First-principles data

beta-Dy2B4O9 by DFT-r2SCAN → dysprosium 5d occupation number per atom 1.1, barycentre of the filled part of the Dy 5d band referenced to the valence band edge E_v -2.90 eV, boron 2p occupation number per atom 1.0, barycentre of the filled part of the B 2p band referenced to the valence band edge E_v -5.37 eV, oxygen 2p occupation number per atom 4.9, barycentre of the filled part of the O 2p band referenced to the valence band edge E_v -2.97 eV
Hg3S2Te (space group I-4m2) by Stillinger-Weber (force field) → softest optical mode frequency at q = 0 (negative if unstable) 51.97 cm^-1
PTeO5 (space group Pnma) by DFT-r2SCAN → ε_2^inter(0.5 eV) 5.7, ε_2^inter(0.75 eV) 1.9, ε_2^inter(1 eV) 0.93, ε_2^inter(1.25 eV) 0.47, ε_2^inter(1.5 eV) 0.27, ε_2^inter(2 eV) 0.14
NaLi2RuH5 (space group Immm) by DFT-r2SCAN → volume per atom 9.1 Å3/atom